{"formula": "NaP15", "sg": "No. 2", "xc": "r2SCAN with spin–orbit coupling", "intrinsic conductivity per unit relaxation time (σ/τ) at T = 900 K [×10¹⁸ per Ω m s]": 0.00083}
{"formula": "CoNi4Pt7", "sg": "P-1", "xc": "r²SCAN", "cobalt electric field gradient (V_zz) [×10²¹ V/m²]": 2.92, "asymmetry parameter η of the Co EFG tensor": 0.68, "size of the Co NMR quadrupolar coupling C_Q [MHz]": 29.7, "highest nuclear quadrupole resonance frequency of cobalt [MHz]": 6.04}
{"formula": "double perovskite Ba2TmNbO6", "case": "Ti(Nb)", "xc": "r2SCAN with HSE06 band edges", "free-to-bound emission linewidth at 300 K (electron capture in charge state 0) [eV]": 0.67}
{"formula": "Mg2Hg2ZnSe5", "sg": "No. 44", "xc": "GGA-PBEsol", "formation energy per atom [eV atom⁻¹]": -0.68}
{"formula": "GaTi2VO8", "sg": "No. 7", "xc": "r2SCAN+rVV10", "theoretical density [g/cm3]": 4.81, "E_compound − E_competing phases [meV/atom]": 13, "atomization energy per atom [eV atom⁻¹]": 6.25}
{"formula": "double perovskite Sr2CoNbO6", "sg": "No. 225", "case": "negative charge carriers (e⁻)", "xc": "r2SCAN+U with spin–orbit coupling", "Seebeck coefficient at 600 K and a carrier concentration of 1e+18 cm⁻³ [μV/K]": -719, "Seebeck coefficient at 600 K and a carrier concentration of 1e+19 cm⁻³ [μV/K]": -521, "Seebeck coefficient at 600 K and a carrier concentration of 1e+20 cm⁻³ [μV/K]": -323, "Seebeck coefficient at 600 K and a carrier concentration of 1e+21 cm⁻³ [μV/K]": -128}
{"formula": "orthorhombic Sb2Se3", "sg": "Pnma", "case": "-1% biaxial strain in the (010) plane", "xc": "r2SCAN+D3(BJ)", "remark": "doubtful", "E_strain [meV/atom]": 0.788}
{"formula": "sanmartinite (ZnWO4)", "case": "Cr(Zn)", "xc": "HSE", "E(2+/3+) - E_VBM [eV]": 0.28, "E_CBM - E(2+/3+) [eV]": 4.11, "E(+/2+) - E_VBM [eV]": 0.75, "E_CBM - E(+/2+) [eV]": 3.64, "E(0/+) - E_VBM [eV]": 3.82, "E_CBM - E(0/+) [eV]": 0.56}